crystal; space group; method; result
CdZnSi2P4; I-4; PET-MAD-S 1.6+D3(BJ) (machine-learned potential); "cell volume 316.6 Å³; number of atoms in the cell 16"
BaCaAs2; P-6m2, hexagonal; HSEsol+SOC; "unit cell volume 122.1 Å³; number of formula units Z 1"
rutile SnO2; P42/mnm; SOGGA; "cell volume 72.91 Å³; number of atoms in the cell 6"
Mo4CoNi3Ge4; Pm, monoclinic; DFT (PBEsol); unit-cell volume (Z = 1) 158.3 Å³
Li4MnVAs3O12; P1, triclinic; SOGGA; unit cell volume (Z = 2) 507.0 Å³
Nb4AlC3 MAX phase; -; DFT (PBEsol); conventional cell volume (Z = 2) 203.3 Å³
Hf3ZrB4; Pm; DFT (r2SCAN); "unit cell volume 104.6 Å³; number of atoms in the cell 8"
HfZr3O8; I-42m; TPSS; "unit-cell volume 270.5 Å³; number of atoms in the cell 24"
Li2HgSiSe4; C2, monoclinic; hybrid DFT (HSE06); "cell volume V 390.3 Å³; number of atoms in the cell 16"
NaH; Fm-3m, cubic; PET-MAD-S 1.6+D3(BJ) (machine-learned potential); "cell volume 104.9 Å³; number of atoms in the cell 8"
CoNi2Pd; R-3m, rhombohedral; PET-OMat-S (machine-learned potential); "unit-cell volume (hexagonal axes) 145.1 Å³; number of atoms in the cell 12"
NbCo10B3; Fm-3m, cubic; DFT (r2SCAN); "cell volume V 1128 Å³; number of formula units Z 8"
Nb2W3Mo2; C2/m, monoclinic; DFT-LDA; "unit cell volume 219.1 Å³; number of formula units Z 2"
BaLaCrTiO6; F-43m; r²SCAN+U; "cell volume V (40 atoms) 488.8 Å³; volume per atom 12.22 Å³"
Ba4Hf3O10; I4/mmm; PET-OMAD-S (machine-learned potential); "cell volume V 516.2 Å³; number of formula units Z 2; volume per atom 15.18 Å³"
CdCo3Al2; P4/mmm, tetragonal; DFT (PBEsol); "unit cell volume (Z = 1) 73.42 Å³; volume per atom 12.24 Å³"
PtMoO4; Pnc2, orthorhombic; PET-MAD-S 1.6 (machine-learned potential); cell volume (12 atoms) 137.4 Å³
Y3Ni6N; Immm, orthorhombic; DFT (r2SCAN); "unit-cell volume 302.0 Å³; number of formula units Z 2; volume per atom 15.10 Å³"
HfPd6Al; Amm2; PET-MAD-S 1.6 (machine-learned potential); "volume of the unit cell 729.1 Å³; number of atoms in the cell 48; volume per atom 15.19 Å³"
Bi2CuScS5; Cmc21; DFT (r2SCAN); "volume of the conventional unit cell 826.9 Å³; number of atoms in the cell 36"
MgZn4O5; C2/m, monoclinic; r²SCAN+D4; conventional cell volume (20 atoms) 191.0 Å³
HfZrO4; P2_1, monoclinic; DFT (PBE); "volume of the unit cell 142.2 Å³; number of atoms in the cell 12"
BaNiAuP; P4/nmm, tetragonal; DFT (PBEsol); "unit cell volume 167.1 Å³; number of formula units Z 2"
Li2Hg3; P4/mbm, tetragonal; DFT (PBEsol); "unit cell volume (10 atoms) 189.0 Å³; volume per atom 18.90 Å³"
K2TeI2Br2; Amm2, orthorhombic; hybrid DFT (HSE06); "unit cell volume 1187 Å³; number of formula units Z 4"
Ca2WO5; P2_1/c, monoclinic; DFT (r2SCAN); "volume of the conventional unit cell 410.6 Å³; number of formula units Z 4"
Li6VSbO8; P2, monoclinic; SevenNet-l3i5 (machine-learned potential); "unit cell volume 149.9 Å³; number of atoms in the cell 16"
Y2BrF5; P2_1/c, monoclinic; DFT (r2SCAN); "cell volume 487.0 Å³; number of formula units Z 4"
Ba5P9; Fdd2, orthorhombic; r²SCAN+rVV10; "unit cell volume 3052 Å³; number of formula units Z 8"
Mo2RuAl; P4mm, tetragonal; r²SCAN+D3(BJ)-ATM; "volume of the unit cell 58.58 Å³; number of atoms in the cell 4"
SbIn3Te6; P21/m; DFT (r2SCAN); conventional cell volume (20 atoms) 717.4 Å³
LaBi2ScO6; I4mm, tetragonal; r²SCAN+rVV10; "volume of the unit cell 1234 Å³; number of formula units Z 8"